Computed values

r2SCAN+SOC run on P3Re (Pnma) (remark: The undoped crystal's own electrons and holes change the coefficient by 10 μV/K or more up to 10¹⁸ per cm³ at 300 K, up to 10²⁰ at 600 K and up to 10²⁰ at 900 K, and the second set's often at heavier doping and lower temperature too. Those values, of which some even have their sign reversed, hang on the gap, and on giving electrons and holes the same relaxation time. r2SCAN usually makes a gap too narrow) finished: thermopower S (undoped, a direction, 900 K) = -1 μV/K, undoped b-axis Seebeck coefficient at 600 K = -180 μV/K, undoped b-axis Seebeck coefficient at 900 K = -154 μV/K
r2SCAN+SOC run on AgSeTl (Pnma) (remark: The undoped crystal's own electrons and holes change the coefficient by 10 μV/K or more up to 10¹⁸ per cm³ at 600 K and up to 10¹⁹ at 900 K, and the second set's often at heavier doping and lower temperature too. Those values, of which some even have their sign reversed, hang on the gap, and on giving electrons and holes the same relaxation time. r2SCAN usually makes a gap too narrow. HSE06 gives these bands a gap of 0.99 eV) finished: S (undoped, 600 K) = -308 μV/K, S (undoped, 900 K) = -213 μV/K
HSE06+SOC run on CaIn2 (P63/mmc) finished: thermopower S (undoped, a direction, 300 K) = -16 μV/K, thermopower S (undoped, a direction, 600 K) = -32 μV/K, thermopower S (undoped, a direction, 900 K) = -44 μV/K, Seebeck tensor component Scc at 300 K without doping = 7 μV/K, Seebeck tensor component Scc at 600 K without doping = 10 μV/K, Seebeck tensor component Scc at 900 K without doping = 12 μV/K
r2SCAN+SOC run on InSbSe (Pm) (remark: The undoped crystal's own electrons and holes change the coefficient by 10 μV/K or more up to 10¹⁸ per cm³ at 900 K, and the second set's often at heavier doping and lower temperature too. Those values hang on the gap, and on giving electrons and holes the same relaxation time. r2SCAN usually makes a gap too narrow. HSE06 gives these bands a gap of 1.30 eV) finished: undoped Seebeck coefficient along the best-conducting direction at 600 K = -37 μV/K, undoped Seebeck coefficient along the best-conducting direction at 900 K = -11 μV/K, 600 K undoped thermopower along the axis of second-highest σ = -360 μV/K, 900 K undoped thermopower along the axis of second-highest σ = -278 μV/K, intrinsic S at T = 600 K along the principal axis with the smallest σ = -510 μV/K, intrinsic S at T = 900 K along the principal axis with the smallest σ = -366 μV/K
r2SCAN+SOC run on AlO6PtTa (P42nm) finished: thermopower S (undoped, a direction, 900 K) = -652 μV/K, Seebeck tensor component Scc at 900 K without doping = -799 μV/K